Calculated properties

According to r2SCAN meta-GGA, hexagonal Sc4MgSnC2 (P-6m2) has a Mg-site Vzz of -1.25 ×10²¹ V/m², an EFG asymmetry parameter η at the Mg site of 0.00, an unsigned quadrupole coupling constant (QCC) of Mg of 5.99 MHz, a position of the highest-frequency peak in the magnesium NQR spectrum of 1.80 MHz, a Sn-site Vzz of -36.7 ×10²¹ V/m² and an EFG asymmetry parameter η at the Sn site of 0.00.
According to r2SCAN meta-GGA, monoclinic Y2CrN4 (P2_1/m) has a Cr-site Vzz of 3.01 ×10²¹ V/m², an EFG asymmetry parameter η at the Cr site of 0.21, an unsigned quadrupole coupling constant (QCC) of Cr of 10.9 MHz and a position of the highest-frequency peak in the chromium NQR spectrum of 5.50 MHz.